V2PdC (P63/mmc) by DFT-r2SCAN => E_above_hull 23 meV per atom, cohesive energy of the solid 5.75 eV per atom, D(EF) 0.75 per eV per atom, γ_bare 7.04 mJ/(mol K²), density ρ 7.80 g/cc
La4SbTe2Se (P2/m) by r2SCAN+rVV10 => E_above_hull 14 meV per atom, cohesive energy of the solid 5.31 eV per atom, D(EF) 0.50 per eV per atom, γ_bare 9.44 mJ/(mol K²), density ρ 6.44 g/cc, E_form (SOC) -1.878 eV per atom
Sr2Ni3P3 (Immm) by DFT-r2SCAN => E_above_hull 93 meV per atom, cohesive energy of the solid 4.30 eV per atom, D(EF) 0.45 per eV per atom, γ_bare 8.40 mJ/(mol K²), density ρ 5.45 g/cc
Sr2PtCu3As4 (P-4m2) by DFT-r2SCAN => E_above_hull 110 meV per atom, cohesive energy of the solid 3.88 eV per atom, D(EF) 0.40 per eV per atom, γ_bare 9.4 mJ/(mol K²), density ρ 7.53 g/cc, E_form (SOC) -0.628 eV per atom